DFT results

antiperovskite PdCu<sub>3</sub>N by r2SCAN => abs. cross section per particle volume (small sphere in water, 400–700 nm) 9.6 μm²/μm³, abs. cross section per particle volume (small sphere in water, 700–1350 nm) 2.4 μm²/μm³
Ag<sub>4</sub>Zn<sub>3</sub>Al in P4/mmm, No. 123 by r2SCAN => abs. cross section per particle volume (small sphere in water, 400–700 nm) 14 μm²/μm³, abs. cross section per particle volume (small sphere in water, 700–1350 nm) 3.3 μm²/μm³
MgMn<sub>2</sub>AlGe<sub>2</sub> in P4mm, No. 99 by r2SCAN => abs. cross section per particle volume (small sphere in water, 400–700 nm) 12 μm²/μm³, abs. cross section per particle volume (small sphere in water, 700–1350 nm) 4.9 μm²/μm³
Ag<sub>4</sub>Ga<sub>2</sub>Al<sub>3</sub> in P3m1, No. 156 by r2SCAN => abs. cross section per particle volume (small sphere in water, 400–700 nm) 6.9 μm²/μm³, abs. cross section per particle volume (small sphere in water, 700–1350 nm) 1.5 μm²/μm³